| compound | method | remark | result |
|---|---|---|---|
| cubic GaAs (110) on top of orthorhombic Bi2S3 (100) | r2SCAN+rVV10 | - | work of separation 0.443 J/m²; shortest distance across 2.48 Å; interface dipole 0.575 eV |
| cubic VRh3 (110) on top of hexagonal AlN (11-20) | r2SCAN+rVV10 | this method failed a lab check: work of separation | work of separation 2.54 J/m² |
| tetragonal Zr2Si (101) on top of cubic Xe (100) | r2SCAN+rVV10 | this method failed a lab check: work of separation | work of separation 0.236 J/m² |
| P63/mmc Ru(10-10) on Fd-3m Si(100) | r2SCAN+rVV10 | this method failed a lab check: work of separation | work of separation 4.19 J/m² |
| Au (111)–N-terminated MoN (11−20) interface | r2SCAN+rVV10 | - | work of separation 0.850 J/m²; work of adhesion (at most twice the metal's surface energy) 0.849 J/m²; contact angle 108 degrees; spacing 2.01 Å |
| Fm-3m NaCl(110) on I4/m Ga2Te5(101), fit 2 | r2SCAN+rVV10 | - | work of separation 0.388 J/m²; shortest distance across 2.45 Å; interface dipole -1.21 eV |
| monoclinic Ba2ZnO3 (001) on top of cubic Ge (100) | r2SCAN+rVV10 | - | work of separation 1.26 J/m²; shortest distance across 1.87 Å; interface dipole -2.29 eV |
| cubic BN (100) on top of cubic KMgF3 (100) | r2SCAN+rVV10 | - | work of separation 1.09 J/m²; shortest distance across 1.43 Å; interface dipole 1.26 eV |
| rhombohedral Bi2Se3 (0001) on top of tetragonal Ba2HfS4 (001) | r2SCAN+rVV10 | - | work of separation 0.35 J/m²; shortest distance across 3.40 Å; interface dipole 0.42 eV |
| cubic Bi12SiO20 (100) on top of monoclinic Nb2O5 (111) | r2SCAN+rVV10 | - | work of separation 1.17 J/m²; shortest distance across 1.89 Å |
| rhombohedral PdCoO2 (0001) on top of rhombohedral SrSn2As2 (0001) | r2SCAN+rVV10 | - | work of separation 2.59 J/m²; shortest distance across 2.48 Å; contact potential 0.73 eV |
| P63/mmc Hf(10-10) on Fm-3m BaSe(100) | r2SCAN+rVV10 | this method failed a lab check: work of separation | work of separation 1.13 J/m² |
| hexagonal Os (0001) on top of rhombohedral PrAlO3 (10-11), coincidence cell 2 | r2SCAN+rVV10 | this method failed a lab check: work of separation | work of separation 1.10 J/m² |
| R-3 NiTiO3(0001) on R-3m Bi2Se3(0001) | r2SCAN+rVV10 | - | work of separation 0.55 J/m²; shortest distance across 2.63 Å; interface dipole 0.09 eV |
| Cd (0001)–Y2SiO5 (001) interface | r2SCAN+rVV10 | this method failed a lab check: a work of adhesion's change between two substrates | work of separation 0.690 J/m²; work of adhesion (at most twice the metal's surface energy) 0.687 J/m²; contact angle 60.3 degrees |
| Ag (111)–YF3 (010) interface | r2SCAN+rVV10 | this method failed a lab check: a work of adhesion's change between two substrates | work of separation 0.380 J/m²; work of adhesion (at most twice the metal's surface energy) 0.378 J/m²; contact angle 134 degrees |
| hexagonal SrPd5 (10-10) on top of rhombohedral KTbS2 (10-14) | r2SCAN+rVV10 | this method failed a lab check: work of separation | work of separation 1.27 J/m² |
| cubic BaSe (100) on top of cubic GaAs (110) | r2SCAN+rVV10 | - | work of separation 0.337 J/m²; shortest distance across 2.51 Å; interface dipole -1.08 eV |
| Cmcm ZrSi2(010) on Fm-3m PbSe(110) | r2SCAN+rVV10 | this method failed a lab check: work of separation | work of separation 1.69 J/m² |
| cubic TiC (100) on top of cubic Cu (111) | r2SCAN+rVV10 | - | work of separation 2.46 J/m²; shortest distance across 2.13 Å; contact potential -0.34 eV |
| TaN (10-10) [P-6m2] on top of tetragonal GeO2 (100) | r2SCAN+rVV10 | this method failed a lab check: work of separation | work of separation 1.28 J/m² |
| cubic BaO (100) on top of trigonal Nd2O3 (0001) | r2SCAN+rVV10 | - | work of separation 0.670 J/m²; shortest distance across 2.32 Å; interface dipole -1.66 eV |
| cubic TiN (100) on top of orthorhombic MgB4 (001) | r2SCAN+rVV10 | this method failed a lab check: work of separation | work of separation 1.66 J/m² |
| P42/mnm TiO2(100) on P42/mnm ZnSb2O6(100) | r2SCAN+rVV10 | - | work of separation 2.80 J/m²; shortest distance across 1.90 Å; interface dipole -0.69 eV |